Computed values

Q: What does PBEsol give for CsLiGeF6 (#149)?
A: The frequency of the lowest Γ-point optical mode (negative values denote imaginary frequencies) is 51.54 1/cm, the ⟨ε∞⟩ is 2.009, the mean long-wavelength refractive index is 1.417 and the ne − no is 0.012.

Q: What does HSE06 give for a defect pair of a substitutional O impurity at the N site and a substitutional Sc impurity at the Al site (ON–ScAl) in wurtzite AlN (#186)?
A: The Eb (> 0 is attractive) for O_N⁺¹ + Sc_Al⁰ → (O_N-Sc_Al)⁺¹ is 0.34 eV, the Eb (> 0 is attractive) for O_N⁰ + Sc_Al⁰ → (O_N-Sc_Al)⁰ is 0.84 eV and the Eb (> 0 is attractive) for O_N⁻¹ + Sc_Al⁰ → (O_N-Sc_Al)⁻¹ is 0.66 eV.

Task: estimate the r²SCAN+SOC result for 2H-CuGaO2 (remark: The undoped crystal's own electrons and holes change the coefficient by 10 μV/K or more up to 10¹⁸ per cm³ at 900 K, and the second set's often at heavier doping and lower temperature too. Those values hang on the gap, and on giving electrons and holes the same relaxation time. r2SCAN usually makes a gap too narrow. HSE06 gives these bands a gap of 2.44 eV).
Answer: σ/τ at zero doping and T = 900 K 0.0072 ×10¹⁸ per Ω m s

Task: estimate the HSE06 result for the (100) surface of β-AgVO3 (#8) (terminated by half a plane of Ag over O, from the bulk band edges).
Answer: surface ionization energy 7.42 eV

Task: estimate the r2SCAN result for BaPtIn3 intermetallic (#129).
Answer: electronic density of states N(EF) with SO coupling 0.53 per eV per atom

Q: What does r²SCAN+SOC give for TiVIn2 (P4/mmm)?
A: The MAE per unit volume is 0.28 MJ/m³ and the MCA energy is 0.13 meV per magnetic atom.

Q: What does r2SCAN give for the (100) surface of WCo3 intermetallic (#139) (d_slab = 3.6 Å) (remark: doubtful)?
A: The WF is 4.48 eV.

Q: What does r²SCAN with HSE06 band edges give for Nd on Ca's site in anorthite (CaAl2Si2O8) (P-1) (site 2i at 0.19 0.08 0.08, in the growth that favours it most) (remark: further charges may be stable)?
A: The defect formation energy E^f for a mid-gap Fermi level is -0.71 eV.

Q: What does r2SCAN give for Zr2Re3Zn (P63/mmc)?
A: The V/N is 17.0 Å3/atom.

Q: What does PBEsol0 give for MgCdTe2 (P-4m2) (-1.5% biaxial strain in the (001) plane)?
A: The calculated direct band gap is 2.844 eV.

Q: What does LDA give for LiAgAl2S4 (lithium silver aluminum sulfide) (#82) (remark: doubtful: it includes the strain energy of another functional's geometry)?
A: The heat of formation is -1.11 eV per atom.

Task: estimate the PBEsol result for Mn2Fe3Co2 intermetallic (#8) (strained +5.4% in shear between [010] and [001]).
Answer: net magnetization 1.68 μB/atom

Q: What does r²SCAN+U give for Mn3SiO4F2 (#62)?
A: The average Mn vibrational frequency ωav is 193 1/cm, the average Si vibrational frequency ωav is 580 1/cm, the average O vibrational frequency ωav is 470 1/cm and the average F vibrational frequency ωav is 256 1/cm.

Q: What does HSE06 give for LiZnF4 (lithium zinc fluoride) (#14)?
A: The calculated min. direct gap is 1.82 eV.

Q: What does r2SCAN give for Y2Co7 intermetallic (#166)?
A: The magnetic polarization J is 0.92 T.
Experiment gives Y2Co7 (phase not stated) a saturation moment per atom of 0.822 μB.

Task: estimate the r2SCAN result for TiNi6Al6 (Immm).
Answer: shortest Ni–Ni bond length 2.42 Å, Ni–Al nearest-neighbor distance 2.43 Å and Ti–Al nearest-neighbor distance 2.67 Å